Calculated properties

## Mg<sub>2</sub>CuAg in P4/mmm
DFT-r2SCAN results
interband imaginary permittivity ε″ at 3 eV: 3.8
interband imaginary permittivity ε″ at 5 eV: 2.6

## YFeF<sub>6</sub> in Fm-3m
DFT-HSE06 results
computed E<sub>g</sub>^dir: 5.70 eV

## BaTcO<sub>3</sub> in Pm-3m, temperature: 300
DFT-HSE06 results
remark: without scattering by spins
lattice contribution to the thermal conductivity at room temperature, maximum over all directions (Boltzmann transport, HSE06): 12.22 W/m-K
isotropic average of κ<sub>l</sub> at room temperature in the absence of isotopic disorder (HSE06 Boltzmann transport calculation): 12.27 W/m-K
aa component of the lattice thermal conductivity tensor at room temperature (phonon Boltzmann equation, DFT-HSE06): 12.22 W/m-K
κ<sub>L</sub> along b at room temperature (BTE, HSE06): 12.22 W/m-K
lattice thermal conductivity along the c axis at room temperature (BTE, HSE06): 12.22 W/m-K

## BaCrF<sub>5</sub> in P2<sub>1</sub>2<sub>1</sub>2<sub>1</sub>
r2SCAN+U results
C44: 25.9 GPa
C55: 23.9 GPa
C66: 38.1 GPa